[DFT-r2SCAN] V₃CrO₁₀ (space group P-4m2): mean-field critical temperature = 217 K, Curie–Weiss θ = 217 K, magnon bandwidth W = 242 meV
[DFT-r2SCAN] MnCs₂Po₂ (space group Ibam): mean-field critical temperature = 310 K, Curie–Weiss θ = -329 K, magnon bandwidth W = 32 meV, maximum magnon propagation speed = 18 km/s
[DFT-r2SCAN] HgNiPaSe3 (space group P-1): mean-field critical temperature = 451 K, Curie–Weiss θ = 204 K, magnon bandwidth W = 548 meV, maximum magnon propagation speed = 53 km/s, smallest spin wave velocity = 5.9 km/s
[DFT-r2SCAN] Hf₂CrK₂S₆ (space group C2/m): mean-field critical temperature = 21 K, Curie–Weiss θ = -9.3 K
[DFT-r2SCAN] K2BaOsO5 (space group Immm): mean-field critical temperature = 459 K, Curie–Weiss θ = -435 K, magnon bandwidth W = 156 meV, maximum magnon propagation speed = 92 km/s